First-principles data

InGaAl3Sb5 (indium gallium aluminum antimonide) (#44) by PET-MAD-S 1.6 (machine-learned potential) -> lowest optical phonon frequency at Γ (imaginary shown as negative) 39.14 cm^-1
Y2ScInS6 (yttrium scandium indium sulfide) (#146), calculated at 300 K by r2SCAN -> lattice thermal conductivity along the a axis 2.3 W/m-K, LTC along the b-axis 2.3 W/m-K, κ_lat (c axis) 2.6 W/m-K
ZrPdAl intermetallic (#189) by r2SCAN -> absorptive part ε2 of the interband dielectric function averaged from 800 to 2500 nm 32
HfGe2O6 (#15) by r2SCAN -> dω/dP of the highest-frequency phonon 6.3 cm-1/GPa, Grüneisen parameter of the highest-frequency mode 0.57, lowest Grüneisen parameter among modes from 50 cm-1 upward -9.8, elastic bulk modulus 90 GPa
ScNb0.35Ta0.65O4 (#13), random solid solution by HSE06 -> calculated Eg 5.4 eV
K2Ca6Si4O15 (#13), Li substituting for Ca (LiCa), 2e (0, 0.7, 0.25) by r2SCAN with HSE06 band edges (remark: further charges may be stable) -> number of unpaired electrons (q = 0) 1, number of unpaired electrons (q = -1) 0.00
AgNiTe4 (silver nickel telluride) (#10) by r2SCAN+rVV10 -> calculated Eg 0.0 eV
scandium(III) telluride (Sc2Te3) (#166) by r2SCAN+rVV10 -> principal EFG component Vzz at the Sc site 0.44 ×10²¹ V/m², EFG asymmetry (Sc) 0.00, magnitude of e²qQ/h at the Sc site 2.34 MHz, highest zero-field quadrupole resonance frequency of the Sc nuclei 0.501 MHz
Sr6Sn2Ge (P-62m) by r2SCAN -> ΔEf -0.7 eV per atom
Sc3Ir2Tl intermetallic (#123) by HISS -> calculated Eg 0.0 eV
Na4Y3VO8 (C2/m) by r2SCAN+U -> energy above hull (E_hull) 59 meV/atom, density ρ 4.30 g/cc
V2Fe3Ge2 (vanadium iron germanide) (#160), (01-12) surface plane, outermost layer 2 V, subsurface 2 Fe, from the bulk band edges by HSE06 -> CBM depth below vacuum 3.0 eV
TlSn2(PO4)3 (#167) by r2SCAN -> rigidity modulus 53.7 GPa, modulus of elasticity in tension 142 GPa, lateral contraction ratio ν 0.32, density ρ 4.80 g/cc, bulk modulus −V(∂P/∂V) 129 GPa, universal elastic anisotropy index 0.50
Sc2Pt4Si3 (scandium platinum silicide) (#64) by r2SCAN -> volume per atom 16 Å³/atom
dashkovaite (magnesium formate dihydrate) by HSE06 -> calculated Eg 6.9 eV
CrV3O8 (chromium vanadium oxide) (#2) by r2SCAN+U -> volume per atom 11 Å³/atom